First-principles data

tetragonal Mg(HCO₂)₂ (No. 122) | PBE | magnetic moment 0.00 μB per formula unit
triclinic LiMn₂AsO₆ (No. 1) | r²SCAN+U | magnetic moment 3.0 μB per formula unit
rhombohedral Ti₂Pd₃Pt₃ (No. 166) | r2SCAN | magnetic moment 0.00 μB per formula unit
tetragonal BiCrVO₆ (No. 102) | r2SCAN | magnetic moment 0.00 μB per formula unit
trigonal BaAg₂Te₂ (No. 164) | r²SCAN+rVV10 | magnetic moment 0.00 μB per formula unit
monoclinic ErCuW₂O₈ (No. 13) | r2SCAN (remark: 4f moments left out) | magnetic moment 0.00 μB per formula unit
orthorhombic Li₂TeI₄ (No. 63) | r²SCAN+D4 | magnetic moment 0.00 μB per formula unit
trigonal Cd₃Al₇B₁₂ (No. 157) | r2SCAN | magnetic moment 0.00 μB per formula unit
cubic MgGaCl₃ (No. 221) | r²SCAN+rVV10 | magnetic moment 0.00 μB per formula unit
Sc7In24GaS48 (R3) | r²SCANh | magnetic moment 0.00 μB per formula unit
monoclinic KMn₃O₆ (No. 12) | LDA+U (remark: other calculations of this phase find no net moment) | magnetic moment 10.0 μB per formula unit
Ni2SnO4 (Fd-3m) | r²SCAN+U | magnetic moment 0.00 μB per formula unit
monoclinic Ca₅CdO₆ (No. 12) | r2SCAN | magnetic moment 0.00 μB per formula unit
triclinic MgV₂Si₄O₁₀(OH)F (No. 1) | r²SCAN+U | magnetic moment 0.00 μB per formula unit
cubic Ca₆MoO₈ (No. 225) | r²SCAN+U | magnetic moment 0.00 μB per formula unit
rhombohedral copper chromium disulfide (No. 160) | PW91 (remark: other calculations of this phase find no net moment) | magnetic moment 3.0 μB per formula unit